Computed values

1. KIn2Cu3P2 (R-3m), on the lattice of KNa2Cu3P2: PET-OMAD-S (machine-learned potential) min. optical phonon freq. at Γ (imag. as negative) 54.52 cm-1
2. MgFe4(PO4)4 (P-1, No. 2): HSE calculated lowest direct bandgap 1.27 eV
3. Ba2IrAuZn6 (Fm-3m, No. 225): r²SCAN N_5d(EF) of Ba in states/(eV·Ba atom) 1.04, N_5d(EF) of Ir in states/(eV·Ir atom) 0.35, N_5d(EF) of Au in states/(eV·Au atom) 0.039, N_3d(EF) of Zn in states/(eV·Zn atom) 0.005
4. LaPt2CuZn (I-4m2): r²SCAN calculated energy gap including spin-orbit interaction 0.00 eV
5. Sr2Ga2SiO7 (P21, No. 4): r²SCAN ratio of bulk to shear moduli (K/G) 2.06, longitudinal wave velocity 6.04 km s⁻¹, transverse speed of sound 3.28 km s⁻¹, average acoustic velocity 3.66 km s⁻¹, characteristic Debye temperature Θ 451 K, theoretical minimum κL 1.2 W/m-K
6. Pd8Au2Se (Imm2): r²SCAN interband contribution to ε2 at 3 eV 11, interband contribution to ε2 at 5 eV 4.8
7. Nd2ThPN5 (I4/mcm, No. 140): r²SCAN formation enthalpy -1.5 eV per atom
8. SrAcO2I (I4mm, No. 107): HSE formation enthalpy -2.9 eV per atom